Computed values

Compound; Symmetry; Case; measured; Functional; Remark; Result
RhCu2Ga; No. 123; +3% uniaxial strain along [110]; -; HSE06; -; lowest ω_opt(Γ) (< 0 if imaginary) 141.7 cm^-1
TiNi5; No. 65; -3% uniaxial strain along [001], other dimensions held; -; MACE-MPA-0 (machine-learned potential); -; "strain energy 8.398 meV per atom; uniaxial normal stress (compression negative) -8.086 GPa"
LiNbO3-type zinc metatitanate; -; -; ZnTiO3 (R-3): band gap 3.1 eV; HSE06; -; calculated band gap 4.64 eV
SmPdAl; Pnma; -; -; r2SCAN; 4f moments left out; net magnetic moment μ 0.00 μB per atom
cubic diamond (carbon); -; N–C defect pair (N_C–C_i); -; HSE06; -; "binding energy E_b (E_F at the VBM, positive if bound) 1.81 eV; binding energy E_b (E_F at midgap, positive if bound) 4.84 eV; binding energy E_b (E_F at the CBM, positive if bound) 5.08 eV; binding energy E_b (neutral defects, positive if bound) 5.62 eV"
Ca2ZnSi3; No. 69; -; -; r2SCAN; -; "R(450 nm) 45 %; R(550 nm) 31 %; R(633 nm) 28 %; R(650 nm) 29 %"
TlSrSeCl; No. 160; -; -; HSE06; -; calculated band gap 3.17 eV
Re3Pd; No. 194; -; -; r2SCAN; -; "absorption cross section per unit volume of a small sphere in water from 400 to 700 nm 6.4 μm²/μm³; absorption cross section per unit volume of a small sphere in water from 700 to 1350 nm 3.4 μm²/μm³"
Nb3Fe10Ga7; No. 71; -; -; r2SCAN; -; "shear elastic modulus 68 GPa; Young's modulus of elasticity 176 GPa"
NiCoSi; P4/nmm; -; -; MACE-MPA-0 (machine-learned potential); -; V/N 11.6 Å^3/atom
titanium orthosilicate (TiSiO4); No. 82; -; -; rigid-ion Morse (force field); -; lowest ω_opt(Γ) (< 0 if imaginary) 81.38 cm^-1
Bi3SbSe6; No. 11; -; -; r2SCAN shifted to the HSE06 gap+SOC; -; "calculated absorption onset energy minus bandgap 0.07 eV; direct-transition absorption onset at α = 10 × 10⁴ cm⁻¹ 1.31 eV; direct absorption coefficient at 589 nm 39 per μm; ideal PCE at 0.5 μm absorber thickness (direct transitions only) 27.9 %"
In4PAsSb2; Pmm2; +0.5% biaxial strain in the (001) plane; -; PET-OMat-S+D3(BJ) (machine-learned potential); -; lowest ω_opt(Γ) (< 0 if imaginary) 30.83 cm^-1
Am3AsSe2; Immm; -; -; r2SCAN+rVV10; -; net magnetic moment μ 3.33 μB per atom
Hf3CoPd2Zn3; No. 189; -; -; r2SCAN; -; "magnitude of e²qQ/h at the Co site 22.1 MHz; position of the highest-frequency peak in the cobalt NQR spectrum 4.73 MHz; EFG V_zz (Pd) 0.22 ×10²¹ V/m²; η of the EFG at Pd 0.00; magnitude of e²qQ/h at the Pd site 3.47 MHz; position of the highest-frequency peak in the palladium NQR spectrum 1.04 MHz"
Hf4RhPd3; Pm; -; -; r2SCAN; -; "EFG V_zz (Rh) 8.56 ×10²¹ V/m²; η of the EFG at Rh 0.01"
C16H16Br2O4S2; C2/c; -; -; r2SCAN+rVV10; -; "magnitude of e²qQ/h at the Br site 598 MHz; position of the highest-frequency peak in the bromine NQR spectrum 299 MHz"
Ba4CeMn3O12; R-3m; at 300 K; -; r2SCAN+U; -; "50% thermal conductivity accumulation frequency at 100 nm grain size 91 cm^-1; 90% thermal conductivity accumulation frequency at 100 nm grain size 292 cm^-1"
CaPtSn; No. 62; -; -; r2SCAN; metallic, and in good metals electrons carry most of the heat; "bulk/shear modulus ratio 2.84; P-wave velocity V_P 3.86 km s⁻¹; transverse wave speed c_T 1.89 km s⁻¹; mean acoustic wave velocity 2.12 km s⁻¹; characteristic Debye temperature Θ 224 K; glass limit of κ_lat 0.53 W/mK"
Au4Co3; No. 139; -; -; PBEsol+DMFT; -; "maximum dynamically screened moment of a d shell in the paramagnetic state 1.702 Bohr magnetons; max. instantaneous d moment 1.888 Bohr magnetons"
Ta8Fe; No. 139; -; -; r2SCAN+SOC; -; "local orbital moment on Fe for spin quantisation along the c axis 0.063 Bohr magnetons; orbital moment μ_L of Fe with magnetisation parallel to [110] 0.072 Bohr magnetons"
Fe3CoAl4; No. 139; -; -; r2SCAN; -; heat of formation -0.26 eV atom⁻¹
TiSe5; No. 63; -; -; r2SCAN; -; calculated band gap 0.00 eV
V2W2C3; No. 44; -; -; LDA; -; calculated band gap 0.00 eV